{"compound": "AlHfMg2", "space_group": "P4/mmm", "method": "DFT (r2SCAN)", "DOS within ~0.2 eV of EF [states/eV per atom]": 0.400, "mean Fermi velocity ⟨vF⟩ [10⁵ m/s]": 5.695}
{"compound": "Ni3Sr2", "space_group": "P-3m1", "method": "AM05", "DOS within ~0.2 eV of EF [states/eV per atom]": 0.881}
{"compound": "Ti4CrFe3", "space_group": "P4/mmm", "method": "DFT (r2SCAN)", "DOS within ~0.2 eV of EF [states/eV per atom]": 0.628}
{"compound": "MoW2Ta", "space_group": "F-43m", "method": "DFT-PBEsol", "DOS within ~0.2 eV of EF [states/eV per atom]": 0.413, "mean Fermi velocity ⟨vF⟩ [10⁵ m/s]": 7.889, "Hill-averaged shear modulus GH [GPa]": 127.8, "Hill-averaged Young's modulus [GPa]": 333.6, "C11 [GPa]": 489.8, "C12 [GPa]": 182.6}
{"compound": "Hf2IrAl3", "space_group": "P63/mmc", "system": "(10-10) surface, 4.5 Å film", "method": "DFT (r2SCAN)", "DOS within ~0.2 eV of EF [states/eV per atom]": 1.024}
{"compound": "ZnAu3Y3Mg2 (010)", "space_group": "Amm2", "system": "d_slab = 13.0 Å", "method": "optB88-vdW", "DOS within ~0.2 eV of EF [states/eV per atom]": 0.851}
{"compound": "ZnK3F6", "space_group": "P-1", "system": "ε_biax = +3% in the (001) plane, all other strains zero", "method": "HSE03", "remark": "doubtful: a missing or small moment may come from starting with too little spin, or none", "DOS within ~0.2 eV of EF [states/eV per atom]": 0.668}
{"compound": "Al3CoPt2", "space_group": "P4/mmm", "method": "r²SCAN-L", "DOS within ~0.2 eV of EF [states/eV per atom]": 0.556}
{"compound": "RhPt8", "space_group": "I4/mmm", "system": "+1.5% uniaxial strain along [001]", "method": "HSEsol", "DOS within ~0.2 eV of EF [states/eV per atom]": 1.450}
{"compound": "Rh8RuOs", "space_group": "P2/m", "system": "ε_biax = -3% in the (100) plane, all other strains zero", "method": "DFT (r2SCAN)", "remark": "doubtful: the average over energy may be far from the value at the Fermi level itself, and can even change the other way", "DOS within ~0.2 eV of EF [states/eV per atom]": 1.037}
{"compound": "VZr8", "space_group": "I4/mmm", "system": "biaxially strained by +3% in the (001) plane", "method": "DFT (r2SCAN)", "DOS within ~0.2 eV of EF [states/eV per atom]": 1.478, "mean in-plane stress (negative in compression) [GPa]": 3.629}
{"compound": "palladium diantimonide", "space_group": "Pnnm", "system": "+1.2% axial strain in the [010] direction", "method": "DFT (r2SCAN)", "DOS within ~0.2 eV of EF [states/eV per atom]": 0.371, "elastic strain energy [meV/atom]": 1.558, "uniaxial stress (tension positive) [GPa]": 1.660}
{"compound": "Pt2Te", "space_group": "P6_3/mmc", "method": "hybrid DFT (HSE06)", "DOS within ~0.2 eV of EF [states/eV per atom]": 0.402}
{"compound": "NbWSe4", "space_group": "Pm", "method": "rVV10", "DOS within ~0.2 eV of EF [states/eV per atom]": 0.527, "Hill-averaged shear modulus GH [GPa]": 28.82, "Hill-averaged Young's modulus [GPa]": 72.33, "Poisson's ratio νH in the Hill approximation": 0.255}
{"compound": "Ti4N5", "space_group": "I4/m", "method": "DFT (LDA)", "DOS within ~0.2 eV of EF [states/eV per atom]": 0.238}
{"compound": "InWTiC", "space_group": "P6_3mc", "method": "hybrid DFT (HSE06)", "DOS within ~0.2 eV of EF [states/eV per atom]": 0.311}